Compound, Space group, Theory, Unit cell volume (Z = 2) [Å³]
PbZn2STe2, "Imm2, #44", DFT-PBEsol, 357.0